Simulation summary

## Ca3ScHf2As6 (C2/m)
r2SCAN meta-GGA results
V_zz at the Sc nucleus: -0.62 ×10²¹ V/m²
η of the EFG at Sc: 0.00
Sc quadrupolar coupling constant C_Q (absolute value): 3.27 MHz
Sc NQR frequency ν_NQR (highest line): 0.701 MHz
V_zz at the Hf nucleus: -3.20 ×10²¹ V/m²
η of the EFG at Hf: 0.01